Computed values

Crystal  Theory  Energy per unit interface area [J m-2]
CaAg/diamond(001) contact  r2SCAN  3.86
Pt/H-terminated diamond(110) contact  r2SCAN  0.82
LaIr2/6H-SiC(000-1) contact  r2SCAN  1.27
HfB2/InGaP2(110) contact  r2SCAN  1.46
Cu2Sb/SiGe(001) contact  r2SCAN  0.64
Pd on GaN(10-10)  r2SCAN  0.96
LaIr2/AlN(0001) contact  r2SCAN  1.82
Ti/Ga2AsP(110) contact  r2SCAN  -1.23